InAg2PdSr (Imm2, orthorhombic)
functional: DFT-r2SCAN
magnitude of the Pd quadrupole coupling constant: 93.0 MHz
highest nuclear quadrupole resonance frequency of palladium: 25.7 MHz
main component Vzz of the EFG tensor at In: 4.58 ×10²¹ V/m²
EFG asymmetry parameter η at the In site: 0.86
magnitude of the In quadrupole coupling constant: 85.4 MHz
highest nuclear quadrupole resonance frequency of indium: 13.3 MHz

orthorhombic copper cadmium germanium sulfide, free holes
functional: HSE06+SOC
maximum power factor per unit relaxation time (PF/τ) for Seebeck magnitudes ≥ 100 μV/K at 300 K: 8.8 ×10¹⁰ W/(m K² s)

InBiSe3 (Cmc21, orthorhombic)
functional: r²SCAN+SOC
remark: The undoped crystal's own electrons and holes change the coefficient by 10 μV/K or more up to 10¹⁸ per cm³ at 900 K, and the second set's often at heavier doping and lower temperature too. Those values hang on the gap, and on giving electrons and holes the same relaxation time. r2SCAN usually makes a gap too narrow. HSE06 gives these bands a gap of 1.15 eV
Seebeck coefficient at zero doping and T = 600 K: -306 uV/K
Seebeck coefficient at zero doping and T = 900 K: -204 uV/K

Amm2 KNbO3(010) on P-4m2 CdZnTe2(100) [zincblende (110)]
functional: r²SCAN+rVV10 with HSE06 band edges
VBO (KNbO3 − CdZnTe2): -2.83 eV
CBO (KNbO3 − CdZnTe2): -1.06 eV

Sn5GaMg6 (P2/m, monoclinic)
functional: DFT-r2SCAN
average Bader charge of Mg: 1.48 e
average Bader charge of Ga: -1.25 e
average Bader charge of Sn: -1.52 e

Rh3Ru2 (C2/m, monoclinic)
functional: DFT-r2SCAN
average volume per atom: 13.6 A^3/atom

MgLaNi2Sb2 (P-3m1), on the lattice of MgLaNi2As2
functional: DFT-HSE06
N(E) within ~0.2 eV of EF: 0.355 states/eV per atom

PdTeSe3 (P-1, triclinic)
functional: r²SCAN+rVV10
electron effective mass me* at 15° to [101]: 0.24 m₀
electron effective mass at 6° from the b axis: 0.37 m₀
electron effective mass me* at 22° to [10−1]: 0.57 m₀

Al2CuAgO4 (P-6m2, hexagonal), vacant Cu site
functional: r²SCAN with HSE06 band edges
number of unpaired electrons per defect of charge 0: 1
number of unpaired electrons per defect of charge -1: 0.00

Ca3SrSi2 (P21/m, monoclinic)
functional: DFT-r2SCAN
magnetic moment: 0.00 Bohr magnetons per atom

GaHgSbTe (R3m, rhombohedral)
functional: r²SCAN+rVV10
Te 5p partial density of states at the Fermi level per eV per Te atom: 0.005

non-crystalline Ni57Zr35Si8
functional: DFT-r2SCAN
remark: a learned potential made the glass
gravimetric density: 7.635 g/cc
E_form: -0.414 eV atom⁻¹

Zn3Au2Ca (P6/mmm, hexagonal)
functional: DFT-r2SCAN
imaginary part of the dielectric constant due to interband transitions at 0.5 eV: 76
imaginary part of the dielectric constant due to interband transitions at 0.75 eV: 51
imaginary part of the dielectric constant due to interband transitions at 1 eV: 33
imaginary part of the dielectric constant due to interband transitions at 1.25 eV: 17
imaginary part of the dielectric constant due to interband transitions at 1.5 eV: 14
imaginary part of the dielectric constant due to interband transitions at 2 eV: 7.8

Pt3Ni2 (P-1, triclinic), double counting: fixed, kelvin: 600
functional: r²SCAN+DMFT at 600 K with a fixed double counting, paramagnetic
Eg (DMFT, paramagnetic): 0.0 eV

Mn5Sr5O13 (P4/m, tetragonal)
functional: DFT-r2SCAN
volumetric mass density: 5.45 g/cc
energy relative to competing phases: 4 meV/atom
cohesion energy: 5.33 eV atom⁻¹

RuMnBaAs2 (I-4m2, tetragonal)
functional: DFT-r2SCAN
mean Ba Bader volume: 26.3 Å3
mean Mn Bader volume: 12.3 Å3
mean Ru Bader volume: 19.5 Å3
mean As Bader volume: 24.6 Å3